First-principles data

Compound  Space group  Method  Result
ordered CaMg0.5Zn1.5  R-3m, rhombohedral  PET-MAD-S 1.6 (machine-learned potential)  cell volume (hexagonal axes, 18 atoms) 386.4 Å³
Ga2Ti5W  I4/mmm, tetragonal  PET-OMat-S (machine-learned potential)  cell volume 259.4 Å³; number of formula units Z 2